At the r²SCAN level, Sr2Au4Zn2Ga (I4/mmm) shows a wavelength of the reflectance dip of 500 nm and a reflectivity at the dip wavelength of 48 %.
At the r²SCAN level, Y2RuPdC (P4/mmm, No. 123) shows a wavelength of the reflectance dip of 500 nm and a reflectivity at the dip wavelength of 37 %.
At the r²SCAN level, SrRh2Sb (R-3m) shows a wavelength of the reflectance dip of 540 nm and a reflectivity at the dip wavelength of 35 %.
According to r²SCAN, Mg2Pd4Sn3 (C2/m, No. 12) has a wavelength of the reflectance dip of 410 nm and a reflectivity at the dip wavelength of 37 %.